crystal	symmetry	theory	remark	result
Be₂Si₂C₃	No. 119	DFT-r2SCAN	-	unit cell volume (14 atoms) 122.6 Å³
W-Pd-Ag compound WPd₂Ag	No. 123	EAM (force field)	-	volume of the conventional unit cell 65.60 Å³; number of atoms in the cell 4; volume per atom 16.40 Å³
CSi₇	No. 38	MACE-MPA-0 (machine-learned potential)	-	conventional cell volume (Z = 2) 283.3 Å³
ZnN6	P21/c	PET-OMat-S+D3(BJ) (machine-learned potential)	-	volume of the conventional unit cell 395.4 Å³; number of atoms in the cell 28
rhenium iridium silicide (ReIrSi₂)	No. 4	DFT-r2SCAN	-	cell volume V (Z = 2) 109.5 Å³; volume per atom 13.69 Å³
caesium platinide (Cs₂Pt)	No. 129	r2SCAN+rVV10	-	volume of the conventional unit cell 235.4 Å³; number of formula units Z 2
tungsten nitride (W₃₁N₄₈)	No. 162	DFT-r2SCAN	-	cell volume V (79 atoms) 867.4 Å³; volume per atom 10.98 Å³
ScZrGa3	Cmcm	DFT-r2SCAN	-	cell volume V 364.2 Å³; number of formula units Z 4
LiScAgGa	I-4m2	DFT-PBEsol	-	volume of the unit cell 128.7 Å³; number of formula units Z 2
elemental bismuth-I	-	DFT-PBEsol	-	cell volume V (hexagonal axes, 6 atoms) 206.5 Å³
InPd₂SbBi	No. 12	SOGGA	-	conventional cell volume (Z = 4) 437.6 Å³
Ca-Pd-Cu-Ag compound Ca₈Pd₆CuAg	No. 42	DFT-r2SCAN	-	cell volume (Z = 4) 1524 Å³
B2 IrAl	Pm-3m	DFT (LDA)	-	volume of the conventional unit cell (Z = 1) 26.39 Å³
PdCoSn6	R-3	DFT-r2SCAN	-	cell volume (hexagonal axes, 24 atoms) 568.7 Å³
vanadium chromium aluminum boride (VCr₂AlB₄)	No. 47	DFT-r2SCAN	-	unit-cell volume (8 atoms) 70.72 Å³
Ru-Ir compound RuIr	No. 123	DFT-r2SCAN	-	unit-cell volume (Z = 1) 27.78 Å³; volume per atom 13.89 Å³
Sc2Au2Sn	P4/mbm	DFT-PBE	-	unit cell volume (Z = 2) 208.1 Å³
RbNaZnO2	I4mm	DFT-r2SCAN	-	unit cell volume 197.4 Å³; number of formula units Z 2
Mg-Hf-Pt compound Mg₂Hf₂Pt₃	No. 8	DFT-PBEsol	doubtful: it relaxed to a cell whose proportions differ from the given one's by over 8%	unit cell volume (Z = 2) 255.4 Å³
disodium ditungstate (Na₂W₂O₇)	No. 5	r2SCAN+U	-	volume of the unit cell (22 atoms) 300.3 Å³; volume per atom 13.65 Å³
tetragonal copper(II) chromite	No. 141	r2SCAN+U	-	unit cell volume (28 atoms) 285.3 Å³
uranium tetraboride (UB₄)	No. 127	DFT-PBE	-	cell volume (20 atoms) 194.4 Å³; volume per atom 9.720 Å³
Ba-Ag-In-Pb compound BaAgIn₂Pb	No. 107	DFT-r2SCAN	-	cell volume 294.1 Å³; number of formula units Z 2; volume per atom 29.41 Å³
Pt4NiAg	P4/mmm	MACE-MPA-0 (machine-learned potential)	-	volume of the unit cell 91.46 Å³; number of atoms in the cell 6
lanthanum lutetium aluminum oxide (LaLuAl₂O₆)	No. 121	SevenNet-0 (machine-learned potential)	-	cell volume V (Z = 2) 211.5 Å³
K-Ag-Bi compound K₃Ag₃Bi₂	No. 187	MACE-MPA-0 (machine-learned potential)	-	unit-cell volume (8 atoms) 261.6 Å³
Mg₂ZnS₂Te	No. 36	DFT-HSE06	-	cell volume V (24 atoms) 594.8 Å³; volume per atom 24.78 Å³
calcium iridium arsenide (Ca₂Ir₃As₄)	No. 99	DFT (LDA)	-	unit cell volume 164.2 Å³; number of formula units Z 1
silver strontium tin selenide (Ag₂SrSnSe₄)	No. 23	DFT-HSE06	-	conventional cell volume 440.6 Å³; number of atoms in the cell 16; volume per atom 27.54 Å³
Mg₄MoTeO₁₀	No. 38	DFT-PBEsol	-	cell volume (Z = 2) 386.3 Å³; volume per atom 12.07 Å³
niobium stannide (Nb₃Sn)	No. 194	DFT-PBEsol	-	cell volume (Z = 2) 146.6 Å³
CI₃F	No. 62	r2SCAN+rVV10	-	volume of the unit cell (20 atoms) 622.6 Å³; volume per atom 31.13 Å³